YCs$_{3}$F$_{6}$ in Fm-3m, #225 was studied in B1WC, where its calculated direct gap E$_{g}$,dir equals 7.697 eV.
Within r2SCAN meta-GGA, Pd$_{2}$ZnSiO$_{5}$ in P2/c, #13 is found to have a D$_{calc}$ of 5.58 g/cm3, an energy relative to the most stable decomposition products of 74 meV atom⁻¹, a crystal binding energy relative to isolated atoms of 4.74 eV/atom and a density of states at the Fermi level of 0.02 per eV per atom.
Within GGA-PBEsol, Si2Ge3C in Imm2 is found to have a lowest zone-center optical phonon frequency (negative if imaginary) of 87.90 1/cm.
Ti substituting for Ru in FeSi-type RuSi in P213 (1 in 16) was studied in GGA-PBEsol (remark: doubtful), where its total magnetic moment per cell equals 0.095 Bohr magnetons and its largest local magnetic moment (spin contribution) equals 0.019 Bohr magnetons.
Tl$_{3}$OCl in P6$_{3}$/mmc, #194 was studied in r2SCAN+rVV10, where its electron band mass equals 0.32 mₑ.
VMoB3 in Cmcm was studied in r2SCAN meta-GGA, where its DOS at the Fermi level equals 0.38 per eV per atom.
HfTi4N5 in Immm (+1% uniaxial strain along [010], other dimensions held) was studied in GFN1-xTB (tight binding), where its strain energy per atom equals 1.602 meV atom⁻¹ and its uniaxial tensile stress (negative in compression) equals 3.651 GPa.
Within r2SCAN+rVV10, C$_{10}$H$_{14}$N$_{4}$O$_{4}$S in Fdd2, #43 is found to have a hull distance of 149 meV atom⁻¹, a crystal binding energy relative to isolated atoms of 4.71 eV/atom and a D$_{calc}$ of 1.53 g/cm3.
Within r2SCAN meta-GGA, the (100) surface plane of uranium molybdenum oxide (UMoO6) in P21/c is found to have an E$_{surf}$ of 0.37 J/m².
A Hg atom occupying an Au lattice site in fluorite-type In$_{2}$Au (1 in 8) was studied in GGA-PBEsol, where its substitution energy equals 0.73 eV.
Within revTPSS, half-Heusler BiFeNb is found to have a calculated band gap of 0.68 eV.
Co$_{2}$Fe$_{2}$Ge in R-3m, #166 was studied in r2SCAN meta-GGA, where its logarithmic derivative of the magnetic moment with respect to volume equals 0.57 and its bulk modulus B equals 186 GPa.